Calculated properties

Ga<sub>3</sub>Se<sub>4</sub> [P-43m, cubic]; r²SCAN+rVV10; unit-cell volume (Z = 1) 176.9 Å³
Ga<sub>4</sub>In<sub>2</sub>O<sub>9</sub> [P-3c1, trigonal]; r2SCAN; volume of the conventional unit cell (30 atoms) 320.1 Å³
PbSiO<sub>3</sub> (lead(II) metasilicate) [R-3, rhombohedral]; r2SCAN; conventional cell volume (hexagonal axes, 90 atoms) 1498 Å³
AlGaZnO<sub>4</sub> [P4<sub>1</sub>22, tetragonal]; r2SCAN; unit cell volume 276.1 Å³; number of atoms in the cell 28
MgBa<sub>2</sub>N<sub>6</sub>C<sub>6</sub>O<sub>6</sub> [R-3, rhombohedral]; MACE-MPA-0 (machine-learned potential); unit-cell volume (hexagonal axes) 752.5 Å³; number of formula units Z 3
A15 V3Ge [Pm-3n]; vdW-DF3-opt1; volume of the conventional unit cell (Z = 2) 104.5 Å³
ZnMgTi<sub>2</sub>Sc<sub>4</sub>N<sub>2</sub> [I4/mmm, tetragonal]; r²SCAN+D3(BJ); unit cell volume 321.3 Å³; number of formula units Z 2
Cd<sub>2</sub>Mg<sub>4</sub>Te<sub>3</sub>S<sub>3</sub> [P1, triclinic]; r2SCAN; unit cell volume (Z = 1) 341.8 Å³
HfCaN<sub>2</sub> [P4/nmm, tetragonal]; r2SCAN; unit-cell volume (Z = 2) 125.3 Å³
BeNa<sub>2</sub>Si<sub>3</sub> [Pmma, orthorhombic]; r²SCAN+rVV10; volume of the unit cell 241.2 Å³; number of formula units Z 2
zinc-blende AlP [F-43m]; GFN1-xTB (tight binding); volume of the conventional unit cell (Z = 4) 172.0 Å³
GaAl<sub>7</sub>N<sub>4</sub>P<sub>4</sub> [P1, triclinic]; PET-MAD-S 1.6 (machine-learned potential); unit-cell volume (16 atoms) 237.1 Å³; volume per atom 14.82 Å³
Rh3Si [I4/mcm]; MACE-MPA-0 (machine-learned potential); unit cell volume (Z = 4) 219.0 Å³
Co<sub>3</sub>Mg<sub>2</sub>As [R-3m, rhombohedral]; SevenNet-0 (machine-learned potential); unit cell volume (hexagonal axes) 246.6 Å³; number of atoms in the cell 18; volume per atom 13.70 Å³
SnB2VO6 [R-3]; MACE-MPA-0 (machine-learned potential) (remark: doubtful: this method may have relaxed the cell to another structure than the given one); conventional cell volume (hexagonal axes) 307.8 Å³; number of formula units Z 3; volume per atom 10.26 Å³
Ir2CoNiAl4 [P4/mmm]; r2SCAN; unit cell volume 100.0 Å³; number of atoms in the cell 8